Simulation summary

Bi2Te2S in #11 / r2SCAN + spin-orbit coupling (remark: The undoped crystal's own electrons and holes change the coefficient by 10 μV/K or more up to 10¹⁹ per cm³ at 300 K, up to 10²⁰ at 600 K and up to 10²¹ at 900 K, and the second set's often at heavier doping and lower temperature too. Those values, of which some even have their sign reversed, hang on the gap, and on giving electrons and holes the same relaxation time. r2SCAN usually makes a gap too narrow. HSE06 gives these bands a gap of 0.18 eV) / ni at 300 K 3.9e+18 cm⁻³ / ni at 600 K 3.3e+19 cm⁻³ / ni at 900 K 9.8e+19 cm⁻³